DFT results

Formula; Symmetry; Functional; Remark; Result
Li2AlBSe4; C2, no. 5; DFT (PBEsol); doubtful: it relaxed to a cell whose proportions differ from the given one's by over 8%; "cell volume V (Z = 2) 325.7 Å³; volume per atom 20.36 Å³"
Rh5Ni; P-3m1, no. 164; SevenNet-l3i5 (machine-learned potential); -; "cell volume 83.08 Å³; number of formula units Z 1"